Formula, Space group, Case, Method, Result
SnSi5, "I-4m2, no. 119", -1.5% (001) biaxial strain, GFN1-xTB (tight binding), "energy difference ΔE with respect to the unstrained lattice 3.879 meV atom⁻¹; average in-plane normal stress (+ tensile, − compressive) -1.788 GPa"
Cs2CaSbI, "P4/nmm, no. 129", -, optB86b-vdW, net spin moment 0.00 μB per atom
Ba4CoO5, "P4/nmm, no. 129", -, r2SCAN+U, formation energy with respect to competing phases 122 meV atom⁻¹
Ru4SiP, "P2_1/m, no. 11", (010) facet, RPBE, ΔE_N (RPBE) -0.44 eV; ΔE_O (RPBE) -0.06 eV; RPBE adsorption energy difference E_ads(N) − E_ads(O) -0.38 eV
AuReO4, "C2/c, no. 15", -, DFT-r2SCAN, computed Eg (direct) 2.34 eV
AuCdSb, "F-43m, no. 216", -, DFT-r2SCAN, "plasma energy ħω_p (r2SCAN) 4.70 eV; ρ(300 K) for 8 nm × 8 nm wire from r2SCAN 42.0 μΩ-cm; phonon contribution to the resistivity at 77 K (Ziman formula, r2SCAN meta-GGA) 5.46 μΩ-cm; r2SCAN relative temperature coefficient of the electron-phonon resistivity, d(ln ρ)/dT, at 300 K 0.34 % per K; electron transport lifetime τtr at 300 K (Drude model, r2SCAN) 9.2 fs; resistivity anisotropy ρ_max/ρ_min (r2SCAN) 1"
MgAlSiN3, "Cc, no. 9", -, DFT-HSE06, formation energy -1.34 eV/atom
MgMn2As2, P-3m1, "double counting: following, kelvin: 600", PBEsol+DMFT at 600 K, "smaller of the magnetic-ion shares of the valence and conduction band edge states in DMFT, taken as 0 when no gap exists or a wide band sets it 43 %"